tetragonal RaMgGe (space group P4/nmm) by r2SCAN => wavelength (dip in reflectance) 440 nm, reflectance (dip in reflectance) 47 %